Simulation summary

According to r²SCAN, U2MnC3 (Immm) has a U 6d PDOS at E_F (states/eV/U atom) of 0.16, a U 5f PDOS at E_F (states/eV/U atom) of 1.16, a Mn 3d PDOS at E_F (states/eV/Mn atom) of 0.33 and a C 2p PDOS at E_F (states/eV/C atom) of 0.11.

According to r²SCAN, La5CoZn2 (Pbam) has a R(450 nm) of 58 %, a R(550 nm) of 60 %, a R(633 nm) of 59 % and a R(650 nm) of 60 %.

According to r²SCAN, cubic ZnIn2S4 (Fd-3m) (at 600 K) has a κ_lat of 3.0 W/m·K, a k_L (no isotope scattering) of 3.0 W/m·K, a polycrystalline lattice thermal conductivity (100 nm grain size) of 1.9 W/m·K, a phononic thermal diffusivity of 1.6 mm²/s, an isochoric volumetric heat capacity of 1.88 MJ/(m³ K) and a heat-capacity-weighted phonon–phonon linewidth in per cent of frequency of 5.7.

According to r²SCAN+rVV10, Rb2Ca2USe6 (C2/m) has an energy above the ground-state hull of 68 meV per atom, an atomization energy per atom of 4.25 eV per atom, a crystallographic density D_x of 4.45 g/cm^3 and a formation enthalpy with spin-orbit coupling of -1.692 eV per atom.

According to r²SCAN + SOC, electrons in LiGaSi2O6 (C2/c) has a maximum PF/τ at 300 K of 2.8 ×10¹⁰ W/(m K² s), a maximum PF/τ at 600 K of 7.8 ×10¹⁰ W/(m K² s) and a maximum PF/τ at 900 K of 14 ×10¹⁰ W/(m K² s).

According to HSE06, interstitial Te in Na14Mg2Te9 (P-3) has a (0/2+) thermodynamic transition level above the valence band edge of 0.61 eV, a (0/2+) thermodynamic transition level below the conduction band edge of 2.42 eV, a (−/0) thermodynamic transition level above the valence band edge of 2.21 eV, a (−/0) thermodynamic transition level below the conduction band edge of 0.82 eV, a (2−/−) thermodynamic transition level above the valence band edge of 2.41 eV and a (2−/−) thermodynamic transition level below the conduction band edge of 0.61 eV.

According to r²SCAN, Ta4Al5 (I4/mmm) has a R(450 nm) of 49 %, a R(550 nm) of 46 %, a R(633 nm) of 50 % and a R(650 nm) of 52 %.

At the r²SCAN+rVV10 level, K2SrSnTe4 (I-42m) shows a calculated energy band gap of 1.2 eV.